First-principles data

crystal	symmetry	system	theory	remark	result
ZnBeSi2N4	I-4	(102) face, outermost layer ZnBeSi2N3, subsurface N and, on the other side, outermost layer N, subsurface ZnBeSi2N3	DFT-r2SCAN	-	averaged surface energy E_surf 2.48 J/m^2; E − E_VBM of occupied surface states 1.29 eV; unoccupied surface-state position below the conduction band edge 0.58 eV; directionally averaged mean tensile surface stress f -0.5 N/m
Sb2OS2	P4/nmm	-	r2SCAN+rVV10	-	density of states effective mass for electrons 2.9 m₀; effective conduction band density of states (300 K) 1.3e+20 per cm³; CB1–CB2 separation 0.00 eV; hole effective mass mp* 0.049 m₀; mh* (DOS) 0.47 m₀; effective density of states in the valence band at 300 K 8.1e+18 per cm³
δ′-SrSiO3	P21/c	interstitial Si, in the growth that favours it most	r2SCAN with HSE06 band edges	-	E_form at the VBM (q = -2) 14.96 eV
TiVO4	Pnc2	-	DFT-PBEsol	-	formation enthalpy -2.74 eV atom⁻¹
YMgPd2Ga2	P-3m1	-	DFT-r2SCAN	-	wavelength of the reflectance dip 430 nm; dip reflectance 35 %
ZrSiO4 (110) [I4_1/amd] covered by Ti (10-10) [P6_3/mmc]	-	-	r2SCAN+rVV10	this method failed a lab check: work of separation	ideal work of separation (W_sep) 2.59 J/m^2
Zn2GeSiN4	I-4	point defect Vac_Zn, site 2c at 0 0.5 0.25	r2SCAN with HSE06 band edges	-	PL band width W(300 K) for electron capture by the -1 state 0.55 eV
GdPdAl	Pnma	-	DFT-r2SCAN	-	K0 99 GPa
MgTe2 (100) [Pa-3]/MgCN2 (01-12) [R-3m] heterojunction	-	-	r2SCAN+rVV10 with HSE06 band edges	-	valence band offset Ev(MgTe2) − Ev(MgCN2) 1.78 eV; conduction band offset Ec(MgTe2) − Ec(MgCN2) -1.51 eV
tetragonal Nb5Ge3	-	+1% biaxial strain in the (100) plane, other dimensions held	PET-MAD-S 1.6 (machine-learned potential)	-	strain energy per atom 4.233 meV/atom; average in-plane stress (tensile positive) 3.985 GPa
CeEuCoH6	F-43m	-	DFT-r2SCAN	-	net magnetization 0.00 μ_B/atom
Mn(AsF6)2	I-42d	-	r2SCAN+U shifted to the HSE06 gap	-	optical absorption edge at 1 μm⁻¹ (direct transitions only) 6.49 eV; theoretical energy difference ΔE (absorption onset minus band gap) 0.54 eV; optical absorption edge at 10 μm⁻¹ (direct transitions only) 6.97 eV; absorption coefficient at 589 nm from direct transitions 0.00 per μm; photovoltaic efficiency limit of a 0.5 μm film from direct optical transitions 0.0 %
Ba2RhO4	I4/mmm	-	DFT-r2SCAN	-	bandwidth of hyperbolic dispersion 0.79 eV; avg. Im ε_inter for λ from 800 to 2500 nm 0.60
Ca4P2Se	Fd-3m	electron carriers	r2SCAN with spin–orbit coupling	-	Seebeck coefficient at 300 K and a carrier concentration of 1e+18 cm⁻³ -406 uV/K; Seebeck coefficient at 300 K and a carrier concentration of 1e+19 cm⁻³ -216 uV/K; Seebeck coefficient at 300 K and a carrier concentration of 1e+20 cm⁻³ -72 uV/K
Ta2Nb3Mo2	C2/m	-	DFT-r2SCAN	-	Mo NQCC (absolute value) 0.746 MHz; highest zero-field quadrupole resonance frequency of the Mo nuclei 0.210 MHz
RbK2AlP2	Ibam	-	r2SCAN+rVV10	-	mean Bader atomic volume of rubidium 29.4 Å^3; mean Bader atomic volume of potassium 24.9 Å^3; mean Bader atomic volume of aluminum 7.0 Å^3; mean Bader atomic volume of phosphorus 45.9 Å^3